When orthorhombic In3Se (indium selenide) (Imm2) is calculated with r2SCAN+rVV10, the In–Se nearest-neighbor distance is 2.84 Å.

When rhombohedral Sc-Pd-Pt-Cu compound Sc4PdPtCu2 (R-3m) is calculated with r2SCAN meta-GGA, the Sc–Cu nearest-neighbor distance is 2.81 Å, the Sc–Pt nearest-neighbor distance is 2.81 Å and the Sc–Pd nearest-neighbor distance is 2.83 Å.

We ran r2SCAN meta-GGA on tetragonal Au-Zn-Al compound Au6ZnAl (I4/mmm) and found that its Au–Al nearest-neighbor distance is 2.68 Å, its Au–Zn nearest-neighbor distance is 2.68 Å and its shortest Au–Au distance is 2.93 Å.

When CrCoAl12 (Amm2) is calculated with r2SCAN meta-GGA, the Co–Al nearest-neighbor distance is 2.42 Å and the Cr–Al nearest-neighbor distance is 2.46 Å.

When tetragonal BaPd2F6 (barium palladium fluoride) (I4/mmm) is calculated with r2SCAN meta-GGA, the Pd–F nearest-neighbor distance is 2.05 Å and the Ba–F nearest-neighbor distance is 2.69 Å.

When Ag2GeTe4 (I-42m) is calculated with r2SCAN+rVV10, the Ge–Te nearest-neighbor distance is 2.61 Å and the Ag–Te nearest-neighbor distance is 2.73 Å.

We ran r2SCAN+rVV10 on monoclinic K2PbSeS (P21/m) and found that its Pb–S nearest-neighbor distance is 2.55 Å, its Pb–Se nearest-neighbor distance is 2.88 Å and its K–S nearest-neighbor distance is 3.06 Å.

We ran r2SCAN meta-GGA on Heusler LiNi2Ge (Fm-3m) and found that its Li–Ni nearest-neighbor distance is 2.43 Å and its Ni–Ge nearest-neighbor distance is 2.43 Å.

We ran r2SCAN meta-GGA on cubic Eu-Zn-Ga compound Eu2ZnGa (Fm-3m) and found that its Eu–Ga nearest-neighbor distance is 3.23 Å and its Eu–Zn nearest-neighbor distance is 3.23 Å.

We ran r2SCAN+rVV10 on cubic Fr2NaGdI6 (francium sodium gadolinium iodide) (Fm-3m) and found that its Gd–I nearest-neighbor distance is 3.02 Å, its Na–I nearest-neighbor distance is 3.07 Å and its Fr–I nearest-neighbor distance is 4.31 Å.

We ran r2SCAN meta-GGA on orthorhombic KCu2VSe4 (potassium copper vanadium selenide) (Ama2) and found that its V–Se nearest-neighbor distance is 2.29 Å, its Cu–Se nearest-neighbor distance is 2.39 Å and its K–Se nearest-neighbor distance is 3.42 Å.

When monoclinic Sn2P5O15 (Pc) is calculated with r2SCAN meta-GGA, the P–O nearest-neighbor distance is 1.47 Å and the Sn–O nearest-neighbor distance is 2.13 Å.

We ran r2SCAN meta-GGA on tetragonal La-Pt-Al compound LaPtAl6 (P4/mmm) and found that its shortest Al–Al distance is 2.51 Å, its Pt–Al nearest-neighbor distance is 2.56 Å and its La–Al nearest-neighbor distance is 3.30 Å.

We ran r2SCAN+rVV10 on orthorhombic Rb2PdVS4 (rubidium palladium vanadium sulfide) (Fddd) and found that its V–S nearest-neighbor distance is 2.18 Å, its Pd–S nearest-neighbor distance is 2.37 Å and its Rb–S nearest-neighbor distance is 3.35 Å.

We ran r2SCAN meta-GGA on Mg3RuPd2Sn3 (P-62m) and found that its Ru–Sn nearest-neighbor distance is 2.71 Å, its Pd–Sn nearest-neighbor distance is 2.75 Å and its Mg–Pd nearest-neighbor distance is 2.89 Å.

We ran r2SCAN meta-GGA on triclinic Ag2Cu(NO3)4 (P-1) and found that its N–O nearest-neighbor distance is 1.23 Å, its Cu–O nearest-neighbor distance is 1.94 Å and its Ag–O nearest-neighbor distance is 2.40 Å.

We ran r2SCAN meta-GGA on orthorhombic Hf3GeB (Cmcm) and found that its Hf–B nearest-neighbor distance is 2.32 Å and its Hf–Ge nearest-neighbor distance is 2.80 Å.

When monoclinic Y4PS2 (C2/m) is calculated with r2SCAN meta-GGA, the Y–P nearest-neighbor distance is 2.72 Å and the Y–S nearest-neighbor distance is 2.73 Å.

When triclinic C16H11Cl7CoN3 (P-1) is calculated with r2SCAN+rVV10, the C–H nearest-neighbor distance is 1.08 Å, the C–N nearest-neighbor distance is 1.33 Å, the shortest C–C distance is 1.39 Å, the C–Cl nearest-neighbor distance is 1.71 Å, the Co–N nearest-neighbor distance is 1.84 Å and the Co–Cl nearest-neighbor distance is 2.25 Å.

We ran r2SCAN+rVV10 on triclinic C17H13ClCuN4O4 (P-1) and found that its Cu–N nearest-neighbor distance is 1.94 Å and its H–Cl nearest-neighbor distance is 2.12 Å.

When C12H4O2S5 (P-1) is calculated with r2SCAN+rVV10, the C–H nearest-neighbor distance is 1.08 Å, the shortest C–C distance is 1.37 Å, the O–S nearest-neighbor distance is 1.45 Å and the C–S nearest-neighbor distance is 1.70 Å.

When Hf2CuGa2 (C2/m) is calculated with r2SCAN meta-GGA, the Cu–Ga nearest-neighbor distance is 2.35 Å and the Hf–Ga nearest-neighbor distance is 2.73 Å.

When rhombohedral Ca-La-Co compound CaLa2Co9 (R-3m) is calculated with r2SCAN meta-GGA, the shortest Co–Co distance is 2.34 Å, the Ca–Co nearest-neighbor distance is 2.97 Å and the La–Co nearest-neighbor distance is 3.02 Å.

We ran r2SCAN+U on Cr2(PO4)3 (R-3c) and found that its P–O nearest-neighbor distance is 1.52 Å and its Cr–O nearest-neighbor distance is 1.87 Å.